{"formula": "Cs2AlH5", "sg": "P4/mmm", "xc": "r2SCANh", "unit cell volume (Z = 1) [Å³]": 158.4}
{"formula": "CaF2-type NiSi2", "xc": "PBE", "unit cell volume (Z = 4) [Å³]": 161.3, "volume per atom [Å³]": 13.44}
{"formula": "CoNiSi4 (cobalt nickel silicide)", "sg": "P4/mmm, tetragonal", "xc": "r2SCAN", "unit cell volume (Z = 1) [Å³]": 75.84}
{"formula": "Ag2CdGeTe2Se2", "sg": "C2, monoclinic", "xc": "PBEsol", "unit cell volume [Å³]": 452.3, "number of formula units Z": 2, "volume per atom [Å³]": 28.27}
{"formula": "intermetallic Fe3InSn5", "sg": "P6/mmm, hexagonal", "xc": "r2SCAN", "unit cell volume (9 atoms) [Å³]": 201.7, "volume per atom [Å³]": 22.41}
{"formula": "BaSr2Sn3O9 (barium strontium tin oxide)", "sg": "P4/mmm, tetragonal", "xc": "PBE", "unit cell volume [Å³]": 210.6, "number of atoms in the cell": 15, "volume per atom [Å³]": 14.04}
{"formula": "Bi4TeS3Se2", "sg": "P2/m, monoclinic", "xc": "PBE+D3(BJ)", "unit cell volume (10 atoms) [Å³]": 277.4, "volume per atom [Å³]": 27.74}
{"formula": "B2 YCd", "sg": "Pm-3m", "xc": "r2SCAN", "unit cell volume (Z = 1) [Å³]": 52.19, "volume per atom [Å³]": 26.10}
{"formula": "SrCaLi2HfSe5", "sg": "Cm, monoclinic", "xc": "r2SCAN+D3(BJ)", "unit cell volume [Å³]": 460.4, "number of atoms in the cell": 20, "volume per atom [Å³]": 23.02}
{"formula": "intermetallic MnFeCoRh", "sg": "F-43m, cubic", "xc": "r2SCAN", "unit cell volume [Å³]": 204.0, "number of formula units Z": 4, "volume per atom [Å³]": 12.75}
{"formula": "cubic Cs3Sb", "sg": "Fm-3m", "xc": "HSE06+D3", "unit cell volume (16 atoms) [Å³]": 710.1}
{"formula": "Cd2(OH)3F", "sg": "Imm2, orthorhombic", "xc": "r2SCAN+D4", "unit cell volume (Z = 2) [Å³]": 192.1}
{"formula": "RbK3O2 (rubidium potassium oxide)", "sg": "P-4m2, tetragonal", "xc": "PBEsol", "unit cell volume [Å³]": 133.8, "number of formula units Z": 1}
{"formula": "TiV5Al2C4 (titanium vanadium aluminum carbide)", "sg": "P3m1, trigonal", "xc": "r2SCAN", "unit cell volume (12 atoms) [Å³]": 134.0}
{"formula": "intermetallic Y5Ag2", "sg": "C2/c, monoclinic", "xc": "r2SCAN", "unit cell volume (Z = 4) [Å³]": 805.3}
{"formula": "ZrCuGa5", "sg": "P4/mmm", "xc": "LDA", "unit cell volume [Å³]": 112.3, "number of formula units Z": 1, "volume per atom [Å³]": 16.04}
{"formula": "Sn3SeTe2", "sg": "P-3m1", "xc": "vdW-DF3-opt2", "unit cell volume [Å³]": 182.6, "number of atoms in the cell": 6}
{"formula": "MgSnAs2 (magnesium tin arsenide)", "sg": "R3m, rhombohedral", "xc": "MACE-MPA-0 (machine-learned potential)", "unit cell volume (hexagonal axes) [Å³]": 344.3, "number of atoms in the cell": 12}
{"formula": "Ni4Ga3Si (nickel gallium silicide)", "sg": "R3, rhombohedral", "xc": "r2SCAN", "unit cell volume (hexagonal axes, Z = 3) [Å³]": 286.1, "volume per atom [Å³]": 11.92}
{"formula": "NaBeAs (sodium beryllium arsenide)", "sg": "P63/mmc, hexagonal", "xc": "PBE", "unit cell volume (6 atoms) [Å³]": 114.4}
{"formula": "KSc9Mg9B30 (potassium scandium magnesium boride)", "sg": "P31m, trigonal", "xc": "r2SCAN+rVV10", "unit cell volume [Å³]": 615.0, "number of formula units Z": 1, "volume per atom [Å³]": 12.55}
{"formula": "ScZrTe2 (scandium zirconium telluride)", "sg": "P-3m1, trigonal", "xc": "r2SCAN", "unit cell volume (Z = 1) [Å³]": 99.00}
{"formula": "AgCuFeO2 (silver copper iron oxide)", "sg": "Pnma, orthorhombic", "xc": "PBE+U", "unit cell volume (Z = 4) [Å³]": 268.4, "volume per atom [Å³]": 13.42}
{"formula": "Cs3LaOBr4", "sg": "Immm", "xc": "r2SCAN", "unit cell volume (Z = 12) [Å³]": 3817}
{"formula": "intermetallic AuBe2", "sg": "Fd-3m, cubic", "xc": "PBE", "unit cell volume [Å³]": 266.6, "number of formula units Z": 8}
{"formula": "ε-Ag3Sn", "sg": "Pmmn", "xc": "PBEsol", "unit cell volume [Å³]": 145.3, "number of atoms in the cell": 8}
{"formula": "FeTa2O6 (iron tantalum oxide)", "sg": "C2/m, monoclinic", "xc": "r2SCAN", "unit cell volume (Z = 2) [Å³]": 222.6, "volume per atom [Å³]": 12.36}
{"formula": "Bi2Se2Te", "sg": "R3m, rhombohedral", "xc": "r2SCAN+D3(BJ)", "unit cell volume (hexagonal axes) [Å³]": 462.4, "number of atoms in the cell": 15}
{"formula": "BeSbF5", "sg": "P21/c, monoclinic", "xc": "r2SCAN+rVV10", "unit cell volume [Å³]": 385.3, "number of formula units Z": 4}
{"formula": "BaCuO2 (barium copper oxide)", "sg": "P3121, trigonal", "xc": "r2SCAN", "unit cell volume (Z = 3) [Å³]": 194.7}
{"formula": "Na11Bi9", "sg": "I4/m", "xc": "r2SCAN", "unit cell volume [Å³]": 1137, "number of formula units Z": 2}
{"formula": "Ag2SbPS4", "sg": "C2/m, monoclinic", "xc": "PET-OMAD-S (machine-learned potential)", "unit cell volume [Å³]": 295.7, "number of formula units Z": 2}